DFT results

[r2SCAN+rVV10] OSnZn (I4/mmm): formation energy per atom = -0.85 eV/atom
[PBEsol] ordered Ba0.8Ca0.2Se (R-3m): formation energy per atom = -2.05 eV/atom
[r2SCAN] AuGa2Pd (C2/m): formation energy per atom = -0.37 eV/atom
[r2SCAN+U] Ba2InO6U (I4/m): formation energy per atom = -3.11 eV/atom
[r2SCAN] Ge2Mg2Rh3 (R3m): formation energy per atom = -0.56 eV/atom
[r2SCAN] K3SbTe4 (I-43m): formation energy per atom = -0.82 eV/atom
[r2SCAN+rVV10] Ca3Cl8Sn (R-3m): formation energy per atom = -2.37 eV/atom
[r2SCAN] B6Fe12Y (R-3m): formation energy per atom = -0.19 eV/atom